r2SCAN gives AgGa6Al2 (P-6m2) an electrons per atom (filled shells, Ag 4d) of 9.8, a band centre from the Fermi level (filled shells, Ag 4d) of -5.25 eV, an electrons per atom (filled shells, Ga 4s) of 1.2, a band centre from the Fermi level (filled shells, Ga 4s) of -5.38 eV, an electrons per atom (filled shells, Ga 4p) of 1.9 and a band centre from the Fermi level (filled shells, Ga 4p) of -4.40 eV.
r2SCAN+DMFT at 600 K with a fixed double counting predicts that intermetallic FeCoGa (P-3m1) has a daylight transmittance of a metal's 10 nm film by DMFT of 27 %, a paramagnet's gap in DMFT's optics of 0.0 eV, a weight of the conductivity under 0.5 eV by DMFT, as a share of the bands' of 82 %, an absorption coefficient at 5000 nm by DMFT of 22.7 per μm, a reflectance at 5000 nm by DMFT of 80 % and a solar absorptance of a flat surface by DMFT of 43 %.